Measured properties

UNi2Al3 was studied experimentally, and its Sommerfeld coefficient equals 120 mJ/(mol K²).

As measured, UNiCu4 (approximate value) is found to have a Sommerfeld coefficient of 45 mJ/(mol K²).

As measured, Sr2RuO4 (normal state) is found to have a Sommerfeld coefficient of 38.01 mJ/(mol K²).

As measured, Ta0.10W0.90 (Im-3m, A2 (bcc)) is found to have a Sommerfeld coefficient of 0.92 mJ/(mol K²).

As measured, NiSc2 (fcc) is found to have a Sommerfeld coefficient of 14.4 mJ/(mol K²).

As measured, YbB12 (field-induced Kondo metal state at 55 T, interpolated in field, approximate; insulating at zero field) is found to have a Sommerfeld coefficient of 63 mJ/(mol K²).

Na (block sample, may be mixed bcc and hcp phases after cooling, 0.4 to 1 K) was studied experimentally, and its Sommerfeld coefficient equals 1.36 mJ/(mol K²).

As measured, YS is found to have a Sommerfeld coefficient of 3 mJ/(mol K²).